First-principles data

HfV2O6 [C2/m] by r2SCAN+U (remark: without scattering by spins) → lattice thermal conductivity along the a axis at 300 K from the Boltzmann transport equation with r2SCAN+U 5.32 W/m·K, lattice contribution to the thermal conductivity along b at 300 K (Peierls–Boltzmann equation, r2SCAN with a Hubbard U correction) 8.85 W/m·K, r²SCAN+U Boltzmann transport lattice thermal conductivity κ_lat along [001] at 300 K 7.16 W/m·K, phonon thermal conductivity κ_ph in the direction where it is highest, from the Boltzmann equation with r2SCAN+U at 300 K 8.85 W/m·K, r2SCAN+U BTE mean phonon thermal conductivity at 300 K neglecting phonon-isotope scattering 7.03 W/m·K
LaMoO3 [Pnma] by r2SCAN+U (remark: without scattering by spins) → lattice thermal conductivity along the a axis at 300 K from the Boltzmann transport equation with r2SCAN+U 5.25 W/m·K, lattice contribution to the thermal conductivity along b at 300 K (Peierls–Boltzmann equation, r2SCAN with a Hubbard U correction) 4.99 W/m·K, r²SCAN+U Boltzmann transport lattice thermal conductivity κ_lat along [001] at 300 K 5.37 W/m·K, phonon thermal conductivity κ_ph in the direction where it is highest, from the Boltzmann equation with r2SCAN+U at 300 K 5.37 W/m·K, r2SCAN+U BTE mean phonon thermal conductivity at 300 K neglecting phonon-isotope scattering 5.25 W/m·K
V2SiO5 [Fddd] by r2SCAN+U (remark: without scattering by spins) → lattice thermal conductivity along the a axis at 300 K from the Boltzmann transport equation with r2SCAN+U 16.96 W/m·K, lattice contribution to the thermal conductivity along b at 300 K (Peierls–Boltzmann equation, r2SCAN with a Hubbard U correction) 15.78 W/m·K, r²SCAN+U Boltzmann transport lattice thermal conductivity κ_lat along [001] at 300 K 6.87 W/m·K, phonon thermal conductivity κ_ph in the direction where it is highest, from the Boltzmann equation with r2SCAN+U at 300 K 16.96 W/m·K, r2SCAN+U BTE mean phonon thermal conductivity at 300 K neglecting phonon-isotope scattering 13.22 W/m·K